Simulation summary

Pd6In2Si [P-62m]
functional: DFT-r2SCAN
magnetic moment: 0.00 μB/formula unit

rhombohedral lithium plutonium oxide Li₇PuO₆ [R3]
functional: r2SCAN+U
magnetic moment: 3.00 μB/formula unit

cubic ThCu₄In intermetallic [F-43m]
functional: DFT-r2SCAN
magnetic moment: 0.00 μB/formula unit

monoclinic cadmium aluminum sulfide CdAl₄S₇ [C2]
functional: r2SCANh
magnetic moment: 0.00 μB/formula unit

KBa4Np3O12 [Im-3m]
functional: DFT-r2SCAN
magnetic moment: 0.00 μB/formula unit

hexagonal potassium ruthenium oxide KRuO₃ [P6₃/mmc]
functional: r2SCANh
magnetic moment: 0.00 μB/formula unit

Nb2NiSe6 [P-3m1]
functional: r2SCAN+rVV10
remark: the magnetic order is undecided
magnetic moment: 0.00 μB/formula unit

La2Co2Ru [C2/m]
functional: DFT-r2SCAN
magnetic moment: 0.00 μB/formula unit

tetragonal CoPb intermetallic [P4/nmm]
functional: DFT-r2SCAN
remark: the magnetic order is undecided
magnetic moment: 1.8 μB/formula unit

triclinic chromium hafnium oxide CrHf₂O₆ [P-1]
functional: r2SCAN+U
magnetic moment: 2.00 μB/formula unit

SnPOF7 [Pbca]
functional: r2SCAN+rVV10
magnetic moment: 0.00 μB/formula unit

CaIn2Bi [P4mm]
functional: r2SCAN+rVV10
magnetic moment: 0.00 μB/formula unit